formula; space group; system; observed; method; remark; result
Hg2La(11-20) surface; P6/mmm, No. 191; film thickness 7.5 Å; -; PBEsol; -; density of states within about 0.2 eV of the Fermi level 0.996 states/eV per atom
Nb6O13; C2/m, No. 12; -; -; r2SCAN; -; elastic constant (C46) -3.7 GPa
Al2Ag2TeS3; C2, No. 5; T = 300 K; -; r2SCAN; -; "frequency below which heat is carried in 100 nm grains (50%) 38 cm-1; frequency below which heat is carried in 100 nm grains (90%) 368 cm-1"
Sc2ZnS4 thiospinel; -; -; a = 10.483 Å (spinel); RPBE; -; lattice constant a 10.658 Å
U2Co3Al; P63/mmc; -; -; r2SCAN; -; formation energy -0.21 eV/atom
PbKSb; P4/nmm, No. 129; -; -; LDA; -; lowest optical phonon at the zone centre (negative if imaginary) 38.65 cm⁻¹
PaZnF6; Fm-3m, No. 225; -; -; r2SCAN; -; magnetisation 0.078 T
monoclinic hafnium oxide; -; (Al_Hf–La_Hf) defect complex; -; HSE06; -; "metastable transition level above valence band (-1/-2) 1.56 eV; metastable transition level below conduction band (-1/-2) 4.13 eV"
LuHI; R-3m, No. 166; -; -; rVV10; -; formation energy -1.09 eV/atom
C15H14BrN; Cc, No. 9; -; -; r2SCAN+rVV10; -; "mean Bader charge (C) 0.05 e; mean Bader charge (H) 0.05 e; mean Bader charge (N) -1.29 e; mean Bader charge (Br) -0.09 e"
BiCoLa3; Pm-3m, No. 221; -; -; r2SCAN+rVV10; -; "mean Bader charge (La) 1.03 e; mean Bader charge (Co) -1.33 e; mean Bader charge (Bi) -1.77 e"
Ni6FeMn3; Pm, No. 6; -; -; r2SCAN; -; "shear modulus 76 GPa; Young's modulus 199 GPa"
CrMnCoO4; P4_122, No. 91; -; -; r2SCAN+U shifted to the HSE06 gap; -; "refractive index at long wavelengths 2.21; electronic permittivity 4.90; refractive index at 589 nm 2.42; birefringence at long wavelengths 0.182; birefringence at 589 nm 0.309; onset of direct absorption at 1 per μm 2.14 eV"
V6AuAl5; Immm; -; -; r2SCAN; -; net magnetic moment 0.00 μB/atom
Zn0.9375Cd0.0625S/Zn0.875Mg0.125S on Zn0.375Mg0.625S(110); -; -; -; HSE06 + spin-orbit coupling; -; "electron barrier from the first layer into the second 0.104 eV; hole barrier from the first layer into the second 0.110 eV; calculated first layer's gap 2.92 eV; calculated second layer's gap 3.14 eV"
CrFeCoSn; F-43m; -; -; PBEsol; -; volume 12.7 Å³/atom
GaAl2WTi2; C2/m, No. 12; -; -; LDA; -; density of states within about 0.4 eV of the Fermi level 0.729 states/eV per atom
RhHf; Pm-3m, No. 221; -; -; MS-PBEl; -; density of states within about 0.4 eV of the Fermi level 0.909 states/eV per atom
MoNaO2; P-1, No. 2; temperature: 900, bands: hse06, carriers: electrons, doping: 19; -; phonons at Γ and the response to a field (r2SCAN); -; "static permittivity, as AMSET was given it 12.3; polar phonon's effective energy 59 meV"
HgMgSe2; P-4m2, No. 115; +3.6% biaxial strain parallel to (001), zero out-of-plane strain; -; WC; without LO-TO splitting; highest zone-center phonon frequency 242 cm-1
Zr3Bi4Ba8O24; I4/mmm, No. 139; -; -; r2SCAN; -; calculated band gap with spin-orbit coupling 2.26 eV
P63/mmc Ti(0001) on P21 HfZrO4(102) [ferroelectric hafnia (210)]; -; -; -; r2SCAN+rVV10; -; "shortest distance across 2.04 Å; interface dipole 1.91 eV"
spinel ZnGa2O4; Fd-3m; Si on Ga's site; -; r2SCAN with HSE06 band edges; further charges may be stable; "transition level above valence band (+1/0) 4.37 eV; transition level below conduction band (+1/0) 0.03 eV"
CdScLaMg; F-43m, No. 216; +1% axial strain in the [100] direction; -; HSE06; -; lowest optical phonon at the zone centre (negative if imaginary) 96.23 cm⁻¹
BeGeN2; Pna2_1, No. 33; H_i, in the growth limit that most favours this defect; -; r2SCAN with HSE06 band edges; -; "formation energy with Fermi level at valence band top (charge +1) -0.21 eV; formation energy with Fermi level at valence band top (charge -1) 6.37 eV"
Mg3Sn5; Cmmm; -; -; r2SCAN; -; formation energy 0.01 eV/atom
C2H4O2N2; P21/c; -; -; r2SCAN+rVV10; -; "electrons per atom (filled shells, N 2p) 3.7; band centre from the valence band top (filled shells, N 2p) -6.58 eV"
WBi2Ba3O9; P-3c1, No. 165; -; -; r2SCAN; -; volume 16.4 Å³/atom
antimony trisulfide (100) [Pnma]/palladium diselenide (001) [Pbca]; -; -; -; r2SCAN+rVV10; -; "work of separation 0.28 J/m²; shortest distance across 3.26 Å; interface dipole -0.02 eV"
AgBa2LiH6; Fm-3m, No. 225; -; -; HSE06; -; calculated band gap 2.06 eV
LiNH3At; P2_1, No. 4; -; -; r2SCAN+rVV10; -; "electrons per atom (filled shells, N 2p) 4.4; band centre from the valence band top (filled shells, N 2p) -4.91 eV; electrons per atom (filled shells, H 1s) 0.5; band centre from the valence band top (filled shells, H 1s) -6.47 eV; electrons per atom (filled shells, At 6p) 5.7; band centre from the valence band top (filled shells, At 6p) -0.71 eV"
Pd9CrV2; P4/mmm, No. 123; -; -; r2SCAN; -; "shear modulus 70.8 GPa; Young's modulus 187 GPa; Poisson ratio 0.32; density 10.5 g/cm³; hydrostatic bulk modulus 174 GPa; universal anisotropy index 1.2"